Calculated properties

At the r2SCAN shifted to the HSE06 gap level, triplite-type Cd₂PO₄F shows an onset of direct absorption at 1 per μm of 5.72 eV, a calculated onset above band gap of 1.40 eV, an onset of direct absorption at 10 per μm of 6.44 eV, a direct absorption at 589 nm of 0.00 per μm and an efficiency of an ideal solar cell 0.5 μm thick by direct absorption of 0.0 %.
According to r2SCAN, MgBaO₂ (#62) has a calculated band gap of 3.49 eV.
At the r2SCAN level, SnAg₂Sc₃ (#65) shows a unscreened plasma energy of free electrons of 3.96 eV, a lowest plasmon of 12.74 eV, a sunlight absorbed by an opaque piece of 49 %, a daylight through a 10 nm film of 34 %, a width of hyperbolic range of 0.00 eV and a mean interband ε2 from 800 to 2500 nm of 19.
At the r2SCAN level, BiScO₄ (#65) shows a mean electron mass of 0.26 m_e.
At the r2SCAN+rVV10 level, C₁₆H₁₀N₄O₂ (#2) shows an energy above hull of 279 meV/atom, a cohesive energy of 5.40 eV/atom and a density of 1.54 g/cm³.
According to r2SCAN+rVV10, a-SiBCN (atomic ratio Si:B:C:N = 48:17:24:11, density 2.721 g/cm³) (remark: a learned potential made the glass) has a harmonic heat capacity (500 K) of 1.02 J/(g K) and a harmonic heat capacity (600 K) of 1.09 J/(g K).
According to r2SCAN+rVV10 shifted to the HSE06 gap, C₁₂H₁₈N₂O₂ (#14) has an onset of direct absorption at 1 per μm of 6.18 eV, a calculated onset above band gap of 0.07 eV, an onset of direct absorption at 10 per μm of 6.20 eV, a direct absorption at 589 nm of 0.00 per μm and an efficiency of an ideal solar cell 0.5 μm thick by direct absorption of 0.0 %.
At the r2SCAN level, In₄Ag₃Sr (#123) shows a quadrupole coupling size (In) of 57.2 MHz and a highest NQR line (In) of 8.89 MHz.
At the r2SCAN level, CuLa₃Ge₃ (#44) (-3% isotropic strain within the (001) plane) shows a lowest optical phonon at the zone centre (negative if imaginary) of 57.53 cm⁻¹.
According to r2SCAN, Sc₃P₂Te (#194) has a phonon energy below which half of the resistivity at 77 K lies of 22 meV.
According to r2SCAN, V₄Nb₂O₉ (#9) has a volume of 10.7 Å³/atom.
At the r2SCAN+rVV10 with HSE06 band edges level, AlGaN₂(100) [Pmc2₁] [wurtzite (11-20)] covered by HfZrO₄(10-2) [P2₁] [ferroelectric hafnia (210)] shows a valence offset (film less substrate) of -1.27 eV and a conduction offset (film less substrate) of 0.07 eV.